DFT results

Compound  Space group  System  Functional  Ruthenium heat of solution [eV]  Solution energy of Ru referenced to its chemical potential at saturation [eV]  Change in crystal volume on incorporating a single ruthenium impurity [Å^3]
Ti4CN3  Pm-3m, #221  dilute Ru dopant  r2SCAN  2.43  2.43  0.3